Computed values

Within PBEsol, SmBi2O4Cl in P4/mmm is found to have a cell volume (8 atoms) of 133.6 Å³ and a volume per atom of 16.70 Å³.
YAgCuCd in F-43m was studied in optPBE-vdW, where its unit cell volume equals 323.4 Å³ and its number of formula units Z equals 4.
Within HSE06, GaScCa2O5 in Pnma, #62 is found to have a unit-cell volume (Z = 4) of 468.7 Å³.
Pb3RuFe2O9 in P4/mmm was studied in PBEsol, where its cell volume (Z = 1) equals 173.4 Å³ and its volume per atom equals 11.56 Å³.
Within PBE, Ti3Cr2Mn7 in P-3m1 is found to have a unit cell volume of 151.6 Å³ and a number of formula units Z of 1.
FeMnNb6 in I4/mmm, #139 was studied in r²SCAN, where its unit cell volume (Z = 2) equals 266.4 Å³.
Within PET-OMat-S (machine-learned potential), Ru4OsCrTi6 in Immm, #71 is found to have a volume of the unit cell of 349.1 Å³ and a number of atoms in the cell of 24.
Within r²SCAN, FeMn5 in Cmmm, #65 (remark: doubtful: two programs disagree under PBEsol) is found to have a unit-cell volume (Z = 2) of 178.4 Å³.